Simulation summary

Crystal	Symmetry	Case	Method	Remark	Result
MoAl₃	C2/m, monoclinic	(001) surface, Al termination above Al and Mo	DFT (r2SCAN)	-	electron work function 4.1 eV
Nb₄InC₂P	P6̄m2, hexagonal	-	DFT (r2SCAN)	-	ε1 at 633 nm 8.5; imaginary part of the dielectric function at 633 nm 19
LaThN₂I	P2₁/m, monoclinic	-	r2SCAN+rVV10	-	NN Th–N separation 2.24 Å; NN La–N separation 2.39 Å; NN La–I separation 3.53 Å
wurtzite GaN	P6₃mc, hexagonal	As_N–Ca_Ga complex	hybrid DFT (HSE06)	As_N–Ca_Ga can rearrange into a lower defect	trap level Et − Ev (-1/0) 1.29 eV; trap depth Ec − Et (-1/0) 1.91 eV
Ba₄HgI₅	Immm, orthorhombic	-	r2SCAN+rVV10	-	me* (DOS) 3.0 m_0; conduction band effective density of states Nc at 300 K 1.3e+20 cm^-3; energy difference from the first conduction band to the next with the same spin 0.07 eV; hole effective mass mp* 0.72 m_0; density-of-states mass md* for holes 1.1 m_0; 300 K effective density of valence-band states NV 2.7e+19 cm^-3
RuRhZnSi	F4̄3m, cubic	-	DFT (r2SCAN)	-	λ_dip (reflectance) 710 nm; reflectivity at the dip 41 %
CsPbRuBr₆	C2, monoclinic	-	r2SCAN+rVV10	-	mean Bader atomic volume of cesium 38.4 Å3; mean Bader atomic volume of lead 25.9 Å3; mean Bader atomic volume of ruthenium 14.8 Å3; mean Bader atomic volume of bromine 35.7 Å3
Ge₅Si₁₀C	P3m1, trigonal	-	hybrid DFT (HSE06)	-	N(E) within ~0.4 eV of EF 0.026 states/eV per atom
CeOs₄B₄	P4₂/n, tetragonal	-	DFT (r2SCAN)	-	electric field gradient Vzz at B 1.43 ×10²¹ V/m²; B quadrupolar coupling magnitude 1.40 MHz; highest ν_NQR(B) 0.726 MHz
RuSbAs	Pmn21	-	DFT (r2SCAN)	-	As a-axis RMS displacement at 298 K 0.066 Å; root-mean-square displacement of arsenic atoms along b at 298 K 0.060 Å; rms displacement of As along c at 298 K 0.062 Å
MnFeBO₄	Pnma, orthorhombic	-	r2SCAN+U	-	maximum local moment m_max 4.15 μB; μ0M 0.00 T; min(E_non-FM) − EFM -107.3 meV per magnetic atom
Ba₃PdAu	Amm2, orthorhombic	-	DFT (r2SCAN)	-	volume-normalized absorption cross section of a small nanosphere in water (400–700 nm) 34 μm²/μm³; volume-normalized absorption cross section of a small nanosphere in water (700–1350 nm) 10 μm²/μm³